First-principles data

1. rhombohedral Al$_{3}$O$_{3}$N [R-3m], nitrogen vacancy defect: r2SCAN with HSE06 band edges (remark: further charges may be stable) zero-phonon energy for electron capture at a centre of charge +2 4.13 eV, lattice relaxation energy for electron capture by the +2 charge state 1.47 eV, ⟨ħω⟩ (e⁻ capture, initial q = +2) 72 meV, Huang–Rhys factor (lower bound) for electron capture in the +2 charge state 20.6, classical barrier for nonradiative electron capture in the +2 charge state 1.20 eV, peak emission energy E$_{em}$ for electron capture at charge +2 (if radiative) 2.66 eV
2. monoclinic Ca$_{2}$Au$_{2}$Ga$_{3}$ [C2/m]: r2SCAN plasma energy 4.68 eV, RMS Fermi velocity 6.43 ×10⁵ m/s, ρ·λ 15.9 ×10⁻¹⁶ Ω m², ω$_{p}$,min 3.93 eV, largest principal plasma frequency 5.11 eV, ρ$_{0λ}$ along the best axis 14.0 ×10⁻¹⁶ Ω m²
3. CdGa4Sb4S [R3m]: r2SCAN+rVV10 bulk-to-shear modulus ratio 1.82, longitudinal sound velocity v$_{L}$ 4.24 km/s, transverse acoustic velocity 2.39 km/s, Debye sound velocity v$_{D}$ 2.65 km/s, T$_{Debye}$ 261 K, amorphous limit of the lattice thermal conductivity 0.55 W m-1 K-1
4. tetragonal BaCo$_{2}$N$_{2}$ [I4/mcm]: r2SCAN elastic constant C$_{11}$ 172 GPa, elastic constant C$_{12}$ 161 GPa, elastic constant C$_{13}$ 36.4 GPa, elastic constant C$_{33}$ 94.2 GPa, elastic constant C$_{44}$ 17.0 GPa, elastic constant C$_{66}$ 127 GPa
5. Li3ScCl6 [P63/mcm]: r2SCAN+rVV10 density 2.29 g/cm^3, energy above the convex hull of competing phases 21 meV per atom, cohesive energy per atom 3.95 eV per atom
6. rhombohedral AgVF$_{6}$ [R-3m]: r2SCAN V–F nearest-neighbor distance 1.78 angstrom, Ag–F nearest-neighbor distance 2.64 angstrom
7. orthorhombic LaLuO$_{3}$, (100) surface: the study of adsorption in HSE06+D4 (starting from r2SCAN's structures) energy of adsorption of OH from the D4-corrected HSE06 hybrid functional 0.79 eV
8. trigonal Hf$_{3}$SSe$_{2}$Te$_{3}$ [P3m1]: optB86b-vdW (remark: doubtful: it includes the strain energy of another functional's geometry) E$_{form}$ -1.1 eV per atom